formula & space group & theory & remark & result \\
\hline
NiSi & P4/nmm & PET-OMat-S (machine-learned potential) & - & unit-cell volume 46.29 Å³; number of formula units Z 2; volume per atom 11.57 Å³ \\
trigonal C6 Si2 V1 W3 & P3m1, #156 & r²SCAN & - & unit cell volume (12 atoms) 141.0 Å³; volume per atom 11.75 Å³ \\
triclinic Cu2 Hg1 S2 Se1 Si1 Te1 & P1, #1 & HSE06 & - & unit-cell volume (8 atoms) 178.7 Å³ \\
trigonal C2 Mg1 Tl2 & P-3m1, #164 & PET-OMat-S (machine-learned potential) & - & volume of the unit cell 86.52 Å³; number of formula units Z 1 \\
monoclinic Fe1 Hf5 & C2/m, #12 & PBEsol & - & cell volume V (12 atoms) 231.5 Å³ \\
Nb2AlSb3 & P-4m2 & r²SCAN & - & cell volume (6 atoms) 122.9 Å³; volume per atom 20.49 Å³ \\
rhombohedral F1 N3 S1 Zr3 & R-3m, #166 & r2SCAN+rVV10 & - & unit-cell volume (hexagonal axes) 667.7 Å³; number of formula units Z 6 \\
trigonal Cd1 S2 Zn1 & P3m1, #156 & PBEsol & - & conventional cell volume 175.5 Å³; number of formula units Z 2; volume per atom 21.94 Å³ \\
cubic Mo & Fm-3m, #225 & CHGNet 0.3.0 (machine-learned potential) & - & volume of the conventional unit cell 64.66 Å³; number of atoms in the cell 4 \\
tetragonal Br6 Po1 Rb2 & I4/m, #87 & PBEsol & - & cell volume 636.4 Å³; number of atoms in the cell 18; volume per atom 35.36 Å³ \\
trigonal Mg1 Se1 Te2 Zn2 & P3m1, #156 & PBEsol & - & unit cell volume (Z = 1) 165.6 Å³ \\
CuAlSe2 & P63/mmc & r2SCAN+D3(BJ)-ATM & - & unit-cell volume 173.2 Å³; number of formula units Z 2 \\
tetragonal C1 N1 Ti2 & P4/mmm, #123 & PET-OMAD-S (machine-learned potential) & - & cell volume V (4 atoms) 38.20 Å³ \\
monoclinic K3 S1 Sc3 Se2 Te3 & Cm, #8 & TM & - & conventional cell volume 671.2 Å³; number of atoms in the cell 24; volume per atom 27.97 Å³ \\
cubic K1 O3 U1 & Pm-3m, #221 & HSE06 & - & unit cell volume 78.90 Å³; number of formula units Z 1 \\
monoclinic Bi1 Cu1 Mn1 Se3 & P2$_{1}$/m, #11 & r²SCAN & not the ground state & unit-cell volume 272.2 Å³; number of atoms in the cell 12 \\